| compound | symmetry | theory | unit cell volume (32 atoms) [Å³] | volume per atom [Å³] |
|---|---|---|---|---|
| BaCrNO5 | #8 | PBE+U | 529.3 | 16.54 |